First-principles data

Q: What does RPA@r2SCAN give for CsCl-type LaSb (Pm-3m)?
A: The ΔEf is -1.04 eV atom⁻¹.
As measured, LaSb (NaCl type, Fm-3m) has a formation enthalpy of -70.8 kcal/mol.

Q: What does r²SCAN give for copper titanium oxide (Cu3Ti4O12) (Im-3)?
A: The ΔEf is -2.29 eV atom⁻¹.